- Na4Al3Si3O12I (P-43n): DFT-r2SCAN Froehlich coupling parameter of the electron polaron 2.92, electron polaron binding energy 150 meV, electron polaron effective mass 0.84 m0, mean energy of the longitudinal polar phonons 49 meV